Simulation summary

r2SCAN+rVV10 gives Lu3Au3Bi2Sb2 (I213) a magnetic moment of 0.00 μB per formula unit. r²SCAN predicts that MgHgSi2O6 (C2/c) has a total spin moment of 0.00 μB/formula unit. r²SCAN predicts that NaCa2YO4 (I4_1/amd) has a net magnetic moment of 0.00 μB per formula unit. r²SCAN gives La2O2(SO4) (I-42m) a total spin moment per formula unit of 0.00 μB. LAK predicts that K2AuMnF6 (Fm-3m) (remark: another spin order may be lower) has a net magnetic moment of 4.0 μB/formula unit. r2SCAN+rVV10 gives C26H34N8NiO6S2 (P-1) a magnetic moment of 2.00 μB/formula unit. r2SCAN+rVV10 gives Hf3GeO8 (I-42m) a magnetic moment of 0.00 μB per formula unit. HSE03 predicts that Fe2Co2Sn (R-3m) (remark: another spin order may be lower) has a total magnetic moment per formula unit of 9.38 μB. revPBE+D3 gives SmCrO3 (Pnma) (remark: in its own antiferromagnetic order; 4f moments left out) a magnetic moment of 0.00 μB/formula unit. vdW-DF3-opt2 predicts that Mn2O3 (Pbca) has a net moment per formula unit of 3.97 μB. r2SCAN+rVV10 predicts that HfTa2Te2 (I4mm) has a net magnetisation of 0.00 μB per formula unit. r2SCANh gives YbHf3O7 (Cmcm) a total magnetic moment of 0.00 μB/formula unit. HSE predicts that Rb3FeO4 (I4/mmm) (remark: another spin order may be lower) has a net moment of 5.00 μB/formula unit. optB88-vdW predicts that Rh8CoNi (P2/m) (remark: another spin order may be lower) has a net magnetic moment of 2.57 μB/formula unit. r²SCAN gives FeNi3Si2 (Pmc2_1) a magnetic moment of 0.00 μB/formula unit. r2SCAN+rVV10 predicts that Fe2Al (I4_1/amd) has a magnetic moment of 4.99 μB per formula unit.